Within r²SCAN, YAg(CO3)2 (space group C2/c) is found to have a silver electric field gradient (V_zz) of -15.0 ×10²¹ V/m², an asymmetry parameter η of the Ag EFG tensor of 0.47, an yttrium electric field gradient (V_zz) of 3.84 ×10²¹ V/m², an asymmetry parameter η of the Y EFG tensor of 0.32, a carbon electric field gradient (V_zz) of 2.87 ×10²¹ V/m² and an asymmetry parameter η of the C EFG tensor of 0.15.
a-Ti0.86Ta0.14O2.07 was studied in r2SCAN+rVV10 (remark: a learned potential made the glass), where its specific mass equals 4.62 g/cm^3.
Within r²SCAN, La11Co4Ga9 (space group Cmmm) is found to have a La–Co nearest-neighbor distance of 2.61 angstrom, a Co–Ga nearest-neighbor distance of 2.67 angstrom and a La–Ga nearest-neighbor distance of 3.18 angstrom.
Within Boltzmann equation in the hybrid HSE06, NaGa3SnP4 (space group P3m1) (temperature: 300) is found to have an orientationally averaged κ_ph at T = 300 K from the BTE with HSE06 force constants of 7.94 W/(m·K), a κ_L along the lowest-κ_L direction (HSE06, 300 K) of 1.33 W/(m·K), a maximum-to-minimum directional phonon thermal conductivity ratio at 300 K from HSE06 of 8.4, an average frequency-normalised phonon broadening at 300 K at the HSE06 level of 1.0 % and a wave-like tunneling fraction of κ_L at 300 K from the Boltzmann transport equation with HSE06 of 0.98 %.